Simulation summary

## Ga$_4$AlN$_2$Sb$_3$ in #160
PBEsol results
volume: 21.0 Å³/atom

## hafnium aluminum oxynitride glass (Hf$_{0.52}$Al$_{0.48}$O$_{0.704}$N$_{0.704}$)
r²SCAN+rVV10 results
remark: a learned potential made the glass
harmonic heat capacity (100 K): 0.124 J/(g K)
harmonic heat capacity (150 K): 0.192 J/(g K)
harmonic heat capacity (200 K): 0.250 J/(g K)
harmonic heat capacity (250 K): 0.296 J/(g K)
harmonic heat capacity (300 K): 0.332 J/(g K)
harmonic heat capacity (400 K): 0.380 J/(g K)

## HfW in Pm-3m
r2SCAN results
bulk modulus: 184 GPa

## boron-carbon-hydrogen glass (12 at.% B, 79 at.% C and 9 at.% H, 2.801 g/cc)
r²SCAN+rVV10 results
remark: a learned potential made the glass; the glass is under strong stress; this method failed its lab check; its conductivities tend to be low
Allen-Feldman thermal conductivity (600 K): 3.09 W/(m K)

## Ni (111) on top of BeAl$_2$O$_4$ (100)
r²SCAN+rVV10 results
remark: this method failed a lab check: a work of adhesion's change between two substrates
work of separation: 1.83 J/m²
work of adhesion (at most twice the metal's surface energy): 1.83 J/m²
contact angle: 105 degrees

## Sc$_2$In$_2$YN$_5$ in #166
r2SCAN results
electron effective mass: 0.40 m_e

## DyRuB$_2$ in #62
r2SCAN results
interband ε2 (0.5 eV): 42
interband ε2 (0.75 eV): 23
interband ε2 (1 eV): 18
interband ε2 (1.25 eV): 19
interband ε2 (1.5 eV): 24
interband ε2 (2 eV): 23

## La$_6$MoO$_{12}$ in #148, n-type conduction
r²SCAN with spin–orbit coupling results
remark: The electrons are so heavy that they may hop rather than move in bands, which the calculation assumes
Seebeck coefficient at 600 K (doping 1e+18 per cm³): -784 μV/K
Seebeck coefficient at 600 K (doping 1e+19 per cm³): -585 μV/K
Seebeck coefficient at 600 K (doping 1e+20 per cm³): -386 μV/K
Seebeck coefficient at 600 K (doping 1e+21 per cm³): -183 μV/K

## CsFeMoF$_6$ in #74
r²SCAN+U results
energy above hull: 0.0 meV/atom
density: 4.26 g/cm³

## Ni3Sn in P63/mmc, (11-20) surface, no spin
r2SCAN results
work function: 4.27 eV

## ordered SnTe$_{0.5}$S$_{1.5}$ in #12, sulfur antisite on the tellurium site (S$_{\mathrm{Te}}$)
HSE06 results
remark: further charges may be stable
transition level above valence band (+2/0): 0.07 eV
transition level below conduction band (+2/0): 0.98 eV

## Ga$_{0.5625}$Al$_{0.4375}$As–AlAs heterointerface, coherently strained to (001)-oriented GaAs
HSE06 with spin–orbit coupling results
electron barrier from the first layer into the second: -0.279 eV
hole barrier from the first layer into the second: 0.335 eV
calculated first layer's gap: 1.916 eV
calculated second layer's gap: 1.971 eV